| Crystal | Symmetry | Functional | Remark | Result |
|---|---|---|---|---|
| BaCeMo2O6 | P21, #4 | r2SCAN+U | - | net magnetic moment 2.0 μB/formula unit |
| Mo2O5 | P4/n | r2SCAN+U | - | net moment per formula unit 0.00 μB |
| ZrN2 | I4/mcm, #140 | r2SCAN meta-GGA | - | net moment per formula unit 0.00 μB |
| NaCuV2O6 | Immm, #71 | r2SCAN meta-GGA | - | magnetic moment 0.00 μB/formula unit |
| EuPO2N | Cmc21, #36 | r2SCAN+rVV10 | - | total spin moment 7.0 μB per formula unit |
| mullite-type Bi2Al4O9 | - | r2SCAN meta-GGA | - | total magnetic moment 0.00 μB/formula unit |
| Mn3Sn | P63/mmc, #194 | DFT (PBE) | other calculations of this phase find no net moment | magnetic moment 4.99 μB/formula unit |
| Nb4Ru | C2/m, #12 | r2SCAN meta-GGA | - | total moment μ_tot 0.00 μB per formula unit |
| NiO | R-3m, #166 | vdW-DF | - | magnetic moment 0.00 μB per formula unit |
| Pr8YGa | P4/mmm, #123 | r2SCAN meta-GGA | 4f moments left out | magnetic moment per formula unit 0.00 μB |
| LiGdPb6 | P63/mmc, #194 | r2SCAN meta-GGA | the magnetic order is undecided | total spin moment 7.23 μB/formula unit |
| Sc3Co2Ni | P4/mmm, #123 | DFT (PBEsol) | - | net moment 0.66 μB/formula unit |
| Mg7V5O12 | Cm | r2SCAN+U | - | total moment μ_tot 0.00 μB per formula unit |
| TbNiGe2 | Immm | r2SCAN meta-GGA | 4f moments left out | net magnetic moment 0.00 μB per formula unit |
| Pd4ZnSi | Pmc21 | r2SCAN meta-GGA | - | total spin moment per formula unit 0.00 μB |
| TiRe3B2 | Fmm2, #42 | r2SCAN meta-GGA | - | total moment μ_tot 0.00 μB per formula unit |
| MnSe | Cmcm, #63 | DFT (PBE) | - | magnetic moment per formula unit 0.00 μB |
| NaCa3Mg3FeSi8O24 | P2, #3 | r2SCAN+U | - | net moment per formula unit 5.00 μB |
| Li2Cu3 | P-1, #2 | r2SCAN meta-GGA | - | net moment 0.00 μB/formula unit |
| LuZr5Ge4 | P4/m, #83 | r2SCAN meta-GGA | the magnetic order is undecided | total spin moment 0.92 μB per formula unit |
| K3SbSe3 | P213 | r2SCAN+rVV10 | - | net magnetic moment 0.00 μB/formula unit |
| V2FeRu3 | P4/mmm, #123 | r2SCAN meta-GGA | - | magnetic moment 3.62 μB/formula unit |
| MnFeSi2 | P21 | OFR2 | - | net moment per formula unit 1.0 μB |
| CoPt2Cu4 | Immm | DFT (PBEsol) | another spin order may be lower | magnetic moment 2.01 μB per formula unit |